Simulation summary

orthorhombic barium cuprate [Cmcm] by HSE06 => highest magnetic moment on any atom 0.64 μ_B, net magnetization 0.00 T, E(lowest non-FM order) − E(FM) -2 meV per magnetic atom
rhombohedral Fe3ZnC [R-3m] by r2SCAN => highest magnetic moment on any atom 2.42 μ_B, net magnetization 0.00 T, magnitude of the spin polarization at the Fermi level 0.0 %, E(lowest non-FM order) − E(FM) -96 meV per magnetic atom
Gd2InGe2 [P4/mbm] by PBE => highest magnetic moment on any atom 6.97 μ_B, net magnetization 0.00 T, magnitude of the spin polarization at the Fermi level 0.0 %, E(lowest non-FM order) − E(FM) -18 meV per magnetic atom
triclinic TlIrF8 [P-1] by r2SCAN => highest magnetic moment on any atom 0.86 μ_B, net magnetization 0.00 T, E(lowest non-FM order) − E(FM) -2 meV per magnetic atom
triclinic V5O6 [P-1] by r²SCAN+U => highest magnetic moment on any atom 1.99 μ_B, net magnetization 0.00 T, E(lowest non-FM order) − E(FM) -195 meV per magnetic atom
orthorhombic ThFe2Be2 [Fmmm] by r2SCAN => highest magnetic moment on any atom 2.27 μ_B, net magnetization 0.63 T, magnitude of the spin polarization at the Fermi level 5 %, E(lowest non-FM order) − E(FM) 14.4 meV per magnetic atom
LaFe6Co6B6 [R-3m] by r2SCAN => highest magnetic moment on any atom 2.63 μ_B, net magnetization 1.12 T, magnitude of the spin polarization at the Fermi level 26 %, E(lowest non-FM order) − E(FM) 26 meV per magnetic atom
rhombohedral Li3PbF6 [R3] by rev-vdW-DF2 => highest magnetic moment on any atom 0.06 μ_B, net magnetization 0.04 T, magnitude of the spin polarization at the Fermi level 26 %